Simulation summary

With DFT-r2SCAN, we obtain for BeCr<sub>2</sub>Se<sub>4</sub> (space group No. 227) a Be-site V<sub>zz</sub> of 0.013 ×10²¹ V/m², an asymmetry parameter η of the Be EFG tensor of 0.00, a magnitude of the Be quadrupole coupling constant of 0.016 MHz, a highest nuclear quadrupole resonance frequency of beryllium of 0.008 MHz, a Cr-site V<sub>zz</sub> of 0.23 ×10²¹ V/m² and an asymmetry parameter η of the Cr EFG tensor of 0.53.
Calculations on Mn<sub>2</sub>NiZn<sub>9</sub> (space group No. 2) with DFT-r2SCAN yield a number of electrons in occupied 3d states per Mn atom of 5.8, a Mn 3d-band center vs. E<sub>F</sub> (occupied states) of -2.99 eV, a number of electrons in occupied 3d states per Ni atom of 9.1, a Ni 3d-band center vs. E<sub>F</sub> (occupied states) of -1.78 eV, a number of electrons in occupied 3d states per Zn atom of 10 and a Zn 3d-band center vs. E<sub>F</sub> (occupied states) of -7.87 eV.
With DFT-HSE06, we obtain for Ca migration by the interstitial mechanism in SrTiO3 (space group I4/mcm) (tetragonal, charge +2) an E<sub>m</sub> (3D) of 1.32 eV.
Calculations on Y<sub>6</sub>NiSi<sub>2</sub>S<sub>14</sub> (space group No. 143) (at 600 K) with DFT-r2SCAN yield a frequency ω at which the normalized cumulative κ<sub>L</sub> reaches 50% of 44 cm⁻¹ and a frequency ω at which the normalized cumulative κ<sub>L</sub> reaches 90% of 95 cm⁻¹.
Calculations on YPd2Ga (space group P63/mmc) with DFT-r2SCAN yield a ħω_p (intraband, unscreened) of 5.23 eV, a minimum unscreened ħω_p over polarizations of 4.14 eV, a lowest plasmon energy ħω_pl of 12.56 eV, a plasmonic quality factor −ε<sub>1</sub>/ε<sub>2</sub> at 633 nm of 0.79, an absorptance averaged over the solar spectrum in the opaque limit of 36 % and a daylight transmission at 10 nm thickness of 51 %.
Calculations on CaAc<sub>2</sub>Si<sub>2</sub> (space group No. 127) with DFT-r2SCAN yield a N(E<sub>F</sub>) of 0.26 per eV per atom.
With r²SCAN+rVV10, we obtain for ZrHSCl (space group No. 160) a first-neighbor distance r(Zr–H) of 2.02 angstrom, a first-neighbor distance r(Zr–S) of 2.57 angstrom and a first-neighbor distance r(H–Cl) of 2.63 angstrom.
With r²SCAN+SOC, we obtain for RbPt2S3 (space group R-3m) (remark: The undoped crystal's own electrons and holes change the coefficient by 10 μV/K or more up to 10¹⁸ per cm³ at 900 K, and the second set's often at heavier doping and lower temperature too. Those values hang on the gap, and on giving electrons and holes the same relaxation time. r2SCAN usually makes a gap too narrow. HSE06 gives these bands a gap of 2.07 eV) a 900 K thermoelectric power (TEP) without doping of -655 μV K⁻¹.
Calculations on YPtCrO6 (space group P-31c) with DFT-HSE06 yield a theoretical band gap E<sub>g</sub> of 0.65 eV.
Calculations on MnTi(BO<sub>3</sub>)<sub>2</sub> (space group No. 148) with r²SCAN+U shifted to the HSE06 gap yield a refractive index in the long-wavelength limit of 2.02, an electronic dielectric constant of 4.09, an index of refraction at 589 nm of 2.10, a long-wavelength birefringence of 0.072, a double refraction for 589 nm light of 0.067 and an Abbe number of 15.
With DFT-r2SCAN, we obtain for KInGeO<sub>4</sub> (space group No. 11) a formation energy of -1.81 eV per atom.
With r²SCAN+rVV10, we obtain for HgGa4Sb4Te (space group R3m) (at 300 K) a lattice thermal conductivity of 3.2 W/m-K, a monoisotopic lattice thermal conductivity of 3.2 W/m-K, a lattice thermal conductivity of a polycrystal with 100 nm grains of 2.5 W/m-K, a lattice thermal diffusivity of 2.4 mm²/s, a volumetric specific heat at constant volume of 1.34 MJ/(m³ K) and an anharmonic phonon linewidth as a percentage of phonon frequency (weighted by heat capacity) of 2.9.
With DFT-r2SCAN, we obtain for Ag<sub>12</sub>Au<sub>3</sub>In (space group No. 123) a partial DOS of Ag 4d states at E<sub>F</sub> per eV and Ag atom of 0.042, a partial DOS of Au 5d states at E<sub>F</sub> per eV and Au atom of 0.061, a partial DOS of In 5s states at E<sub>F</sub> per eV and In atom of 0.12 and a partial DOS of In 5p states at E<sub>F</sub> per eV and In atom of 0.48.
With DFT-r2SCAN, we obtain for Ag<sub>2</sub>InSn<sub>2</sub> (space group No. 2) a number of electrons in occupied 5s states per Sn atom of 1.6, a Sn 5s-band center vs. E<sub>F</sub> (occupied states) of -6.92 eV, a number of electrons in occupied 5p states per Sn atom of 2.6 and a Sn 5p-band center vs. E<sub>F</sub> (occupied states) of -3.00 eV.
With r²SCAN with HSE06 band edges, we obtain for a V<sub>Sc</sub> center in ScAl<sub>3</sub>C<sub>3</sub> (space group No. 194) (in the growth that favours it most) a charge-state 0 formation energy (E<sub>F</sub> at the VB maximum) of 4.03 eV, a charge-state -1 formation energy (E<sub>F</sub> at the VB maximum) of 4.03 eV, a charge-state -2 formation energy (E<sub>F</sub> at the VB maximum) of 4.04 eV and a charge-state -3 formation energy (E<sub>F</sub> at the VB maximum) of 4.05 eV.
Calculations on Ti<sub>4</sub>Mn (space group No. 87) with DFT-r2SCAN yield an absorptive part of the interband relative permittivity at 3 eV of 22 and an absorptive part of the interband relative permittivity at 5 eV of 8.1.
Calculations on CuAg2Au (space group I4/mmm) with DFT-r2SCAN yield a mean Bader basin volume V<sub>Bader</sub> of Cu of 11.6 Å³, a mean Bader basin volume V<sub>Bader</sub> of Ag of 16.2 Å³ and a mean Bader basin volume V<sub>Bader</sub> of Au of 19.5 Å³.
Calculations on Y<sub>2</sub>PtCu (space group No. 31) with DFT-r2SCAN yield a ħω_p (intraband, unscreened) of 3.43 eV, a minimum unscreened ħω_p over polarizations of 3.05 eV, a lowest plasmon energy ħω_pl of 12.60 eV, a plasmonic quality factor −ε<sub>1</sub>/ε<sub>2</sub> at 633 nm of 0.46, an absorptance averaged over the solar spectrum in the opaque limit of 41 % and a daylight transmission at 10 nm thickness of 39 %.
Calculations on Pb5S2Se3 (space group R-3m) with DFT-PBEsol yield a theoretical band gap E<sub>g</sub> of 0.17 eV.
Calculations on BaSrTe<sub>2</sub> (space group No. 166) (at 300 K) with r²SCAN+rVV10 yield a frequency ω at which the normalized cumulative κ<sub>L</sub> reaches 50% of 53 cm⁻¹ and a frequency ω at which the normalized cumulative κ<sub>L</sub> reaches 90% of 90 cm⁻¹.
Calculations on the (310) Sc<sub>4</sub>Te<sub>3</sub> surface (space group No. 220) with DFT-r2SCAN yield an E<sub>surf</sub> of 0.76 J/m2.
Calculations on C<sub>6</sub>H<sub>15</sub>NO<sub>4</sub> (space group No. 147) with r²SCAN+rVV10 shifted to the HSE06 gap yield a photon energy at which the direct absorption coefficient reaches 1 μm⁻¹ of 7.48 eV, a theoretical absorption onset relative to the band gap of 0.21 eV, a photon energy at which the direct absorption coefficient reaches 10 μm⁻¹ of 8.50 eV, a direct optical absorption coefficient α at λ = 589 nm of 0.00 per μm and a photovoltaic efficiency limit of a 0.5 μm film from direct optical transitions of 0.0 %.
With r²SCAN+U, we obtain for MgMoF6 (space group R-3) a bulk modulus of 22 GPa.
With r²SCAN+SOC, we obtain for electron carriers in YMoN<sub>3</sub> (space group No. 40) (remark: The undoped crystal's own electrons and holes change the coefficient by 10 μV/K or more up to 10¹⁸ per cm³ at 900 K, and the second set's often at heavier doping and lower temperature too. Those values hang on the gap, and on giving electrons and holes the same relaxation time. r2SCAN usually makes a gap too narrow. HSE06 gives these bands a gap of 1.98 eV) a Seebeck coefficient at 300 K and a carrier concentration of 1e+18 cm⁻³ of -544 μV K⁻¹, a Seebeck coefficient at 300 K and a carrier concentration of 1e+19 cm⁻³ of -347 μV K⁻¹, a Seebeck coefficient at 300 K and a carrier concentration of 1e+20 cm⁻³ of -157 μV K⁻¹ and a Seebeck coefficient at 300 K and a carrier concentration of 1e+21 cm⁻³ of -25 μV K⁻¹.